At the r2SCAN, averaged at 300 K, over all directions level, AgMg2AlS4 in Pmn21 shows a mean hole mass of 2.09 mₑ.